Calculated properties

r2SCAN+rVV10 predicts that C14H14B2N2O12Pt (space group P-1, triclinic) has a shortest Pt–O bond length of 2.02 Å. r2SCAN+rVV10 predicts that SnSb3Te6 (space group Cm) has a shortest Sb–Te bond length of 2.95 Å and a shortest Sn–Te bond length of 2.98 Å. r2SCAN+U predicts that DyCu(TeO3)2Cl (space group P21/c) has a shortest Te–O bond length of 1.87 Å, a shortest Cu–O bond length of 1.91 Å, a shortest Dy–O bond length of 2.31 Å and a shortest Cu–Cl bond length of 2.65 Å. r²SCAN predicts that ZrMnAs (space group Pnma) has a shortest Mn–As bond length of 2.51 Å and a shortest Zr–As bond length of 2.76 Å. r2SCAN+rVV10 predicts that Ag2ScAlSe4 (space group Pmn21) has a shortest Al–Se bond length of 2.38 Å, a shortest Sc–Se bond length of 2.55 Å and a shortest Ag–Se bond length of 2.60 Å. r2SCAN+rVV10 predicts that C21H16N2O (space group Cc, monoclinic) has a shortest H–N bond length of 1.02 Å, a shortest C–H bond length of 1.08 Å, a shortest C–O bond length of 1.24 Å and a nearest-neighbour C–C distance of 1.36 Å. r²SCAN gives BaPt2GaSn (space group P4/nmm, tetragonal) a shortest Pt–Ga bond length of 2.59 Å, a shortest Pt–Sn bond length of 2.69 Å and a shortest Ba–Ga bond length of 3.46 Å. r²SCAN gives Ca7VN6 (space group Pbcn) a shortest V–N bond length of 1.82 Å and a shortest Ca–N bond length of 2.35 Å. r2SCAN+U+rVV10 predicts that MnInBrCl2 (space group P2_1/m, monoclinic) has a shortest Mn–Cl bond length of 2.37 Å, a shortest Mn–Br bond length of 2.49 Å and a shortest In–Cl bond length of 2.90 Å. r2SCAN+rVV10 gives Ba3Cu2As4 (space group C2/m, monoclinic) a shortest Cu–As bond length of 2.37 Å and a shortest Ba–As bond length of 3.26 Å. r²SCAN predicts that YScSe3 (space group Cmcm, orthorhombic) has a shortest Sc–Se bond length of 2.65 Å and a shortest Y–Se bond length of 2.83 Å. r²SCAN predicts that RbCdZrF7 (space group Cmcm, orthorhombic) has a shortest Zr–F bond length of 2.02 Å, a shortest Cd–F bond length of 2.24 Å and a shortest Rb–F bond length of 2.96 Å.